DFT results

Q: What does HSE06+D3(BJ) give for W2Mo2Se7S in P1?
A: The volume of the conventional unit cell (12 atoms) is 223.5 Å³.

Task: estimate the DFT (PBEsol) result for MoV₂TaC₄ in Pmm2, no. 25.
Answer: volume of the conventional unit cell 77.65 Å³ and number of atoms in the cell 8